When TlCl2Br (Cm) (at 1.5 GPa) is calculated with HSE06+D3, the calculated smallest direct gap is 2.997 eV.
We ran r2SCAN+rVV10 shifted to the HSE06 gap on Mo1 Rb2 S1 Se2 (C2/m, No. 12) and found that its refractive index at long wavelengths is 2.32, its electronic permittivity is 5.38, its refractive index at 589 nm is 2.74, its birefringence at long wavelengths is 0.336, its birefringence at 589 nm is 1.502 and its onset of direct absorption at 1 per μm is 1.29 eV.